Calculated properties

Y3Pt2Sn3 (Cmcm) by DFT-r2SCAN → states at Fermi level with spin-orbit coupling 0.29 per eV per atom
Tl$_6$PoO$_{12}$ (R$\bar{3}$) by DFT-r2SCAN → states at Fermi level with spin-orbit coupling 0.03 per eV per atom
TaFe$_4$Ag (F$\bar{4}$3m) by DFT-r2SCAN → states at Fermi level with spin-orbit coupling 1.13 per eV per atom
Cs2Mg5Sn3 (I4/mmm) by DFT-r2SCAN → states at Fermi level with spin-orbit coupling 0.30 per eV per atom
ordered Hg$_{0.2}$Cd$_{0.8}$O (I4/m) by DFT-r2SCAN → states at Fermi level with spin-orbit coupling 0.07 per eV per atom
Sr$_3$Ag$_2$Sn$_2$ (Pbcm) by DFT-r2SCAN → states at Fermi level with spin-orbit coupling 0.05 per eV per atom
ordered Hf$_{0.5}$Zr$_{0.5}$Ir$_2$Zn (P4/mmm) by DFT-r2SCAN → states at Fermi level with spin-orbit coupling 0.08 per eV per atom, cohesive energy with spin-orbit coupling 5.77 eV/atom
ordered Ba$_{0.5}$Ca$_{0.5}$Au$_2$Bi (R$\bar{3}$m) by r2SCAN+rVV10 → states at Fermi level with spin-orbit coupling 0.40 per eV per atom
Ca$_3$Pt$_2$In$_3$ (P$\bar{6}$2m) by DFT-r2SCAN → states at Fermi level with spin-orbit coupling 0.61 per eV per atom
Hf$_4$MnRu$_3$ (P4/mmm) by DFT-r2SCAN → states at Fermi level with spin-orbit coupling 0.43 per eV per atom, cohesive energy with spin-orbit coupling 6.36 eV/atom
SrHf2Pt2 (I4/mmm) by DFT-r2SCAN → states at Fermi level with spin-orbit coupling 0.57 per eV per atom
UCu$_4$Au (F$\bar{4}$3m) by DFT-r2SCAN → states at Fermi level with spin-orbit coupling 0.66 per eV per atom
ordered BaZn$_2$Sn$_{0.5}$Ge$_{1.5}$ (P$\bar{4}$m2) by DFT-r2SCAN → states at Fermi level with spin-orbit coupling 0.19 per eV per atom
Ca3La2Ir2 (C2/m) by DFT-r2SCAN → states at Fermi level with spin-orbit coupling 0.42 per eV per atom, cohesive energy with spin-orbit coupling 4.29 eV/atom
Ce$_4$AsTe$_3$ (I4/mmm) by r2SCAN+rVV10 → states at Fermi level with spin-orbit coupling 0.95 per eV per atom
Rh$_2$SnSb (Pmn2$_1$) by DFT-r2SCAN → states at Fermi level with spin-orbit coupling 0.17 per eV per atom